Simulation summary

vertical GeS/PtSSe heterostructure of monolayers; r2SCAN+rVV10; binding energy: 17.81 meV/Å²; spacing: 3.272 Å; interface dipole: -0.054 eV